DFT results

Within r2SCAN, TiVMn2 [No. 225] is found to have an enthalpy of formation of -0.16 eV/atom.
CsBiGeCl6 [No. 149] was studied in r2SCAN+rVV10, where its enthalpy of formation equals -1.37 eV/atom.
Within r2SCAN, Nb3WC2N2 [No. 156] is found to have an atomic volume of 10.7 Å³ per atom.
Within r2SCAN50, Pb2Zn3S2Se3 [No. 160] is found to have a theoretical energy gap of 3.35 eV.
Within HSE06, KVCl2F2 [No. 65] is found to have a magnitude of the largest V magnetic moment within atomic spheres of 1.54 μ_B.
Within r2SCAN+U shifted to the HSE06 gap, Ba2MnTaO6 [No. 62] is found to have an absorption threshold for vertical transitions at α = 1 μm⁻¹ of 3.02 eV, a theoretical optical absorption onset relative to E_g of 0.27 eV, an absorption threshold for vertical transitions at α = 10 μm⁻¹ of 3.11 eV, a direct absorption coefficient at 589 nm of 0.00 per μm and a η_max of an ideal 0.5 μm thick solar cell (direct transitions only) of 3.9 %.
P substituting for N (next to 3 Ga and 1 Mg) in MgGa2SnN4 [Pm] (1 in 16) was studied in HSE06, where its theoretical largest energy gap near the Fermi level equals 1.871 eV and its theoretical E_LUMO − E_HOMO equals 1.871 eV.
Within r2SCAN+rVV10 with HSE06 band edges, a F substitutional on Se in antimonselite (antimony selenide) (site 4c at 0.24 0.25 0.23, in the growth that favours it most) (remark: The perfect crystal gains by a distortion that a defect or a carrier set off in another calculation, so it is probably unstable at 0 K, and these numbers are for the undistorted form) is found to have a formation energy for E_F in the middle of the band gap of 0.74 eV.